First-principles data

| formula | space group | method | remark | result |
|---|---|---|---|---|
| Fe4O3F5 | Pc | r2SCAN+U | - | net moment 0.00 μB/formula unit |
| Bi2Mg4O9 | P-3c1 | r2SCAN+rVV10 | - | net moment 0.00 μB/formula unit |
| trigonal Cs2CeGdS4 | P-3m1, no. 164 | r2SCAN+rVV10 | - | total magnetic moment 0.00 μB per formula unit |
| Y3Zr7Pt6 | Amm2 | r²SCAN | - | total spin moment per formula unit 0.00 μB |
| YTa3C4 | R-3m | r²SCAN | - | net magnetic moment 0.00 μB per formula unit |
| tetragonal BaMnSbF | P4/nmm, no. 129 | r²SCAN | - | net magnetic moment 0.00 μB/formula unit |
| CaLuTe2 | R-3m | r2SCAN+rVV10 | - | magnetic moment 0.00 μB/formula unit |
| orthorhombic CsNaSr2Cl6 | Pmn2_1, no. 31 | r2SCAN+rVV10 | - | magnetic moment 0.00 μB/formula unit |
| cubic Dy3Ag3Bi4 | I-43d, no. 220 | r²SCAN | 4f moments left out | total spin moment 0.00 μB/formula unit |
| monoclinic Ga4Al2O9 | C2/m, no. 12 | HSE06 | - | net magnetic moment 0.00 μB/formula unit |
| orthorhombic LaRhSn2 | Cmcm, no. 63 | PBE | - | total magnetic moment 0.00 μB/formula unit |
| LiNb2Se4 | R-3m | r2SCAN+rVV10 | - | net moment per formula unit 0.00 μB |
| cubic CoAg7 | Fm-3m, no. 225 | MS1 | not the ground state | total spin moment 1.83 μB/formula unit |
| hexagonal BaAg2O2 | P6/mmm, no. 191 | r2SCAN+rVV10 | - | magnetic moment 0.00 μB/formula unit |
| Ba4CaIn2Sb | I4/mcm | PBEsol | - | magnetic moment 0.54 μB per formula unit |
| tetragonal BiSnSe2F | P4/nmm, no. 129 | r2SCAN+rVV10 | - | total magnetic moment 0.00 μB per formula unit |
| CsSrCu4Si2 | P63/mmc | r2SCAN+rVV10 | - | total magnetic moment 0.00 μB per formula unit |
| tetragonal SrTi2As2O | P4/mmm, no. 123 | r²SCAN | - | total spin moment 0.00 μB/formula unit |
| monoclinic Ba4FeCoO6 | C2/m, no. 12 | PBEsol | another spin order may be lower | net magnetic moment 4.01 μB/formula unit |
| monoclinic Na4Cu3MnO10(O2) | Cm, no. 8 | r²SCAN | - | net magnetic moment 1.97 μB per formula unit |
| tetragonal Pd5AlTe | P4/mmm, no. 123 | r²SCAN | - | total magnetic moment 0.00 μB/formula unit |
| hexagonal GdCdSn | P-62m, no. 189 | r²SCAN | - | magnetic moment 7.78 μB/formula unit |
| orthorhombic Li3In2Se4F | Cmc2_1, no. 36 | r²SCAN | - | total magnetic moment 0.00 μB/formula unit |
| orthorhombic NbP2Se7 | Pbam, no. 55 | r2SCAN+rVV10 | - | total spin moment per formula unit 0.00 μB |
| Li2VO3 | C2/c | r2SCAN+U | the magnetic order is undecided | total magnetic moment 1.00 μB/formula unit |
| cubic La4IrCd6Sn6 | Im-3m, no. 229 | r²SCAN | - | total spin moment 0.00 μB/formula unit |
| orthorhombic RuFe | Cmmm, no. 65 | PBEsol | another spin order may be lower | magnetic moment 3.38 μB/formula unit |
| orthorhombic SrCrPa2O8 | Cmmm, no. 65 | r²SCAN | - | total magnetic moment 0.00 μB/formula unit |
| 1T-VTe2 | - | PBEsol | other calculations of this phase find no net moment | magnetic moment 0.57 μB per formula unit |
| monoclinic Mg5Gd | P2/m, no. 10 | PBEsol | another spin order may be lower | magnetic moment 7.59 μB per formula unit |
| monoclinic Al(NH3)(NH2)F2 | Pc, no. 7 | r2SCAN+rVV10 | - | total magnetic moment 0.00 μB per formula unit |
| tetragonal HfAu2 | I4/mmm, no. 139 | r2SCAN+rVV10 | the magnetic order is undecided | total magnetic moment per formula unit 0.17 μB |